Calculated properties

Fe₃Ni₁₂Zn [P4/mmm] / r²SCAN / volume of the conventional unit cell 173.9 Å³ / number of formula units Z 1
LiYSe₂ [R3̄m] / r²SCAN / volume of the conventional unit cell (hexagonal axes) 278.4 Å³ / number of formula units Z 3 / volume per atom 23.20 Å³
Ti₈Mo₄NiRh₃ [Pm3̄m] / r²SCAN / volume of the conventional unit cell (Z = 1) 238.0 Å³ / volume per atom 14.87 Å³
LiSn₂As₂ [R3̄m] / BEEF-vdW / volume of the conventional unit cell (hexagonal axes) 374.4 Å³ / number of formula units Z 3 / volume per atom 24.96 Å³
ilmenite NaSbO₃ [R3̄] / HSE / volume of the conventional unit cell (hexagonal axes, Z = 6) 391.8 Å³
LaGe₅ [Immm] / PET-OMAD-S (machine-learned potential) / volume of the conventional unit cell 243.9 Å³ / number of formula units Z 2
CuTa2Sb3 [P-4m2] / GGA-PBEsol / volume of the conventional unit cell (6 atoms) 115.5 Å³
ordered HgSe₀.₇₅S₀.₂₅ [P4̄3m] / GGA-PBEsol / volume of the conventional unit cell 224.9 Å³ / number of atoms in the cell 8
chalcopyrite AgInS₂ / r²SCAN / volume of the conventional unit cell (16 atoms) 393.4 Å³
LaYAl₂O₆ [P4/mmm] / MACE-MPA-0+D3(BJ) (machine-learned potential) / volume of the conventional unit cell 104.7 Å³ / number of formula units Z 1
Cd₂In₃AlO₈ [R3̄m] / GGA-PBEsol / volume of the conventional unit cell (hexagonal axes) 544.4 Å³ / number of formula units Z 3 / volume per atom 12.96 Å³
Pb₃S [Pbcm] / r2SCAN+rVV10 / volume of the conventional unit cell (80 atoms) 2281 Å³
hcp Ag / GGA-PBE / volume of the conventional unit cell 35.71 Å³ / number of atoms in the cell 2 / volume per atom 17.86 Å³
Zn₂SeTe [P1] / Stillinger-Weber (force field) / volume of the conventional unit cell 205.1 Å³ / number of formula units Z 2
Nb3Fe8Al [R3m] / r²SCAN / volume of the conventional unit cell (hexagonal axes) 479.5 Å³ / number of atoms in the cell 36 / volume per atom 13.32 Å³
CaAgLaGa [F4̄3m] / r²SCAN / volume of the conventional unit cell 417.7 Å³ / number of formula units Z 4
B₂Al₂AsSb₃ [Fmm2] / BLYP / volume of the conventional unit cell (32 atoms) 769.4 Å³
PtS₂ [Pbca] / r2SCAN+rVV10 / volume of the conventional unit cell (12 atoms) 240.0 Å³ / volume per atom 20.00 Å³
Ta₃Se₄ [P6₃/m] / r²SCAN / volume of the conventional unit cell 304.2 Å³ / number of atoms in the cell 14 / volume per atom 21.73 Å³
La4ScTe7 [Cm] / r2SCAN+rVV10 / volume of the conventional unit cell (24 atoms) 820.1 Å³ / volume per atom 34.17 Å³
Li₂CGe [P6₃/mmc] / MACE-MPA-0 (machine-learned potential) / volume of the conventional unit cell (Z = 2) 98.75 Å³
AgAlSiO₄ [I4̄] / r²SCAN / volume of the conventional unit cell 189.8 Å³ / number of formula units Z 2
ordered Zr₀.₅Ti₀.₅N [Pmmn] / GGA-PBEsol / volume of the conventional unit cell (8 atoms) 84.81 Å³ / volume per atom 10.60 Å³
LuAlO₃ [P2₁/m] / r²SCAN / volume of the conventional unit cell 128.9 Å³ / number of formula units Z 2